Within optB86b-vdW, a two-dimensional structure of C in R-3m, No. 166 (2 ML) is found to have a cleavage energy of 0.45 J m-2.
Within PBE+D3(BJ), a sheet of Ga2SeS in R3m (3 layers) is found to have a cleavage energy of 0.31 J m-2.
A two-dimensional structure of BiSbSeTe2 in R3m, No. 160 (1 layer thick) was studied in PBE+D3(BJ), where its cleavage energy equals 0.47 J m-2.
Within rev-vdW-DF2, a two-dimensional structure of VWS4 in Pmmn, No. 59 (1 layer thick) is found to have a cleavage energy of 0.42 J m-2.
Within PBE+D3(BJ), a two-dimensional structure of rhombohedral Sb2Se3 in R-3m, No. 166 (1 layer thick) is found to have a cleavage energy of 0.42 J m-2.
Within PBE+D3(BJ), a two-dimensional structure of Al2MgH8 in P-3m1, No. 164 (1 layer thick) is found to have a cleavage energy of 0.37 J m-2.
A two-dimensional structure of ReMoS4 in Pmma, No. 51 (2 ML) was studied in rev-vdW-DF2, where its cleavage energy equals 0.54 J m-2.
A two-dimensional structure of Hf3SSe5 in Cm, No. 8 (3 ML) was studied in PET-OMAD-S+D3(BJ) (machine-learned potential), where its cleavage energy equals 0.75 J m-2.
A two-dimensional structure of MoSTe in P-3m1, No. 164 (4 ML) was studied in PBE+D3(BJ), where its cleavage energy equals 0.53 J m-2.
A sheet of Ta2NiSe5 in Cmcm (1 layer) was studied in PBE+D3(BJ), where its cleavage energy equals 0.50 J m-2.
A two-dimensional structure of WSSe in P-3m1, No. 164 (1 layer thick) was studied in PET-OMAD-S+D3(BJ) (machine-learned potential), where its cleavage energy equals 0.91 J m-2.
A sheet of HfSSe in P3m1 (1 layer) was studied in PET-OMAD-S+D3(BJ) (machine-learned potential), where its cleavage energy equals 0.68 J m-2.
Within MACE-MPA-0+D3(BJ) (machine-learned potential), a two-dimensional structure of Ga2NiS4 in P-3m1, No. 164 (2 ML) (remark: not the ground state) is found to have a cleavage energy of 0.32 J m-2.
A two-dimensional structure of 1T-HfS2 in P-3m1, No. 164 (2 ML) was studied in PBE+D3(BJ), where its cleavage energy equals 0.42 J m-2.
Within PBE+D3(BJ), a two-dimensional structure of CdI2-type HfSe2 (2 ML) is found to have a cleavage energy of 0.45 J m-2.
A two-dimensional structure of PtS2 in P-3m1, No. 164 (4 ML) was studied in PET-OMAD-S+D3(BJ) (machine-learned potential), where its cleavage energy equals 0.97 J m-2.